DFT results

Q: What does r2SCAN give for GdTaO4 (space group P2/c) (remark: other calculations of this phase find no net moment)?
A: The magnetic moment per formula unit is 7.00 μB.

Task: estimate the r2SCAN result for SnZn2SiN4 (space group Pmn21, #31).
Answer: magnetic moment per formula unit 0.00 μB

Task: estimate the r2SCAN result for TiCs2F7 (space group C2/c, #15).
Answer: magnetic moment per formula unit 1.0 μB

Task: estimate the r2SCAN result for Ca7Ba2 (space group P-31m, #162).
Answer: magnetic moment per formula unit 0.00 μB